AsCuGa2S2 in I-4m2, No. 119, antisite arsenic on the sulfur sublattice (AsS), at the chemical potential limit most favorable to the defect by r2SCAN with HSE06 band edges -> defect formation energy at the valence band maximum (q = -1) 1.31 eV
Mg2Mo3O8 in P63mc, Cl on O's site, site 2a at 0 0 0.05, in the growth that favours it most by r2SCAN with HSE06 band edges -> defect formation energy at the valence band maximum (q = +1) -0.53 eV, defect formation energy at the valence band maximum (q = 0) 1.50 eV, defect formation energy at the valence band maximum (q = -1) 4.47 eV